NaMoCl6 (space group R-3) | GGA-PBEsol | lowest optical phonon at the zone centre (negative if imaginary): 59.83 cm⁻¹
orthorhombic TaRh6Pt5 (space group Cmmm, orthorhombic) | r²SCAN | interband ε2 (3 eV): 21 | interband ε2 (5 eV): 5.9
orthorhombic SrGe6N8 (space group Imm2, orthorhombic) | r²SCAN | elastic constant (C44): 56.3 GPa | elastic constant (C55): 81.3 GPa | elastic constant (C66): 60.3 GPa
tetragonal Y3Ru2Rh (space group P4/mmm, tetragonal) | r²SCAN | unscreened plasma energy of free electrons: 5.78 eV | least unscreened plasma energy over polarisations: 5.56 eV | lowest plasmon: 11.53 eV | plasmonic quality −ε1/ε2 at 633 nm: 0.20 | sunlight absorbed by an opaque piece: 41 % | daylight through a 10 nm film: 39 %